DFT results

NiZn₆Zr₂ (P-3m1, trigonal) / r2SCAN meta-GGA / field gradient Vzz (Zr) 4.98 ×10²¹ V/m² / field gradient's asymmetry (Zr) 0.00 / quadrupole coupling size (Zr) 21.2 MHz / highest NQR line (Zr) 6.35 MHz / field gradient Vzz (Ni) -0.13 ×10²¹ V/m² / field gradient's asymmetry (Ni) 0.00
KCuAm2Se4 (Cmcm) / r2SCAN+rVV10 / magnetisation 0.66 T / spin polarisation at Fermi level 100 %